Calculated properties

| Crystal | Space group | System | Method | Remark | Result |
|---|---|---|---|---|---|
| Rh2ZnB | Cmcm | - | r2SCAN meta-GGA | - | hull distance 0.0 meV/atom; cohesive energy Ec 5.12 eV per atom; electronic density of states at the Fermi level N(EF) 0.34 per eV per atom; bare electronic specific heat coefficient γ 3.24 mJ/(mol K²); volumetric mass density 9.90 g/cm³ |
| IrNi2(001) | I4/mmm | 5.1 Å slab | PBEsol+DMFT | - | electronic specific-heat coefficient γ 25.797 mJ/(mol K²) |
| Zr-Al-O glass (cation ratio Zr:Al = 53:47) | - | - | r2SCAN+rVV10 | a learned potential made the glass | vibrational entropy (300 K) 1.95 k_B per atom; zero-point energy per atom 78.1 meV/atom |
| Ag6(PF6)F6 | R-3 | - | r2SCAN meta-GGA | - | hull distance 36 meV/atom; cohesive energy Ec 3.34 eV per atom; electronic density of states at the Fermi level N(EF) 0.37 per eV per atom; bare electronic specific heat coefficient γ 16.7 mJ/(mol K²); volumetric mass density 5.16 g/cm³ |